Calculated properties

r2SCAN+rVV10 run on KGeSe₃ in #2 finished: distance to the convex hull = 18 meV/atom, cohesive energy = 3.31 eV atom⁻¹, density = 4.01 g cm⁻³
r2SCAN+U run on Al₄Cr₂O₉ in #165 finished: distance to the convex hull = 16 meV/atom, density = 4.42 g cm⁻³
r2SCAN+rVV10 run on Li₂CeCuCl₈ in #2 finished: distance to the convex hull = 64 meV/atom, cohesive energy = 3.65 eV atom⁻¹, density = 3.04 g cm⁻³
r2SCAN+rVV10 run on potassium trihydrogen selenite in #60 finished: distance to the convex hull = 0.0 meV/atom, cohesive energy = 3.67 eV atom⁻¹, density = 3.25 g cm⁻³; vs observed: density = 3.08 g/cm³ (I, 298 K, X-ray)
r2SCAN+rVV10 run on C₁₆H₁₀N₄O₂ in #2 finished: distance to the convex hull = 279 meV/atom, cohesive energy = 5.40 eV atom⁻¹, density = 1.54 g cm⁻³
r²SCAN run on CsIrS₂ in #166 finished: distance to the convex hull = 18 meV/atom, cohesive energy = 4.24 eV atom⁻¹, density = 7.21 g cm⁻³, formation energy with SOC = -0.810 eV atom⁻¹
r²SCAN run on TlBiCdF₆ in #163 finished: distance to the convex hull = 95 meV/atom, cohesive energy = 3.52 eV atom⁻¹, density = 5.89 g cm⁻³, formation energy with SOC = -2.245 eV atom⁻¹
r2SCAN+rVV10 run on Na₂AgYCl₆ in #146 finished: distance to the convex hull = 13 meV/atom, cohesive energy = 3.83 eV atom⁻¹, density = 3.03 g cm⁻³
r2SCAN+rVV10 run on KNpH₂Br₈ in #2 finished: distance to the convex hull = 41 meV/atom, cohesive energy = 2.94 eV atom⁻¹, density = 4.03 g cm⁻³, formation energy with SOC = -1.082 eV atom⁻¹
r2SCAN+rVV10 run on Sr6Br5Cl7 in Amm2 finished: distance to the convex hull = 103 meV/atom, cohesive energy = 4.22 eV atom⁻¹, density = 3.08 g cm⁻³
r2SCAN+rVV10 run on BaAg₂Te₂ in #164 finished: distance to the convex hull = 36 meV/atom, cohesive energy = 3.60 eV atom⁻¹, density = 6.57 g cm⁻³, formation energy with SOC = -0.874 eV atom⁻¹
r²SCAN run on BaSr₂ in #62 finished: distance to the convex hull = 0.0 meV/atom, cohesive energy = 1.90 eV atom⁻¹, density = 2.87 g cm⁻³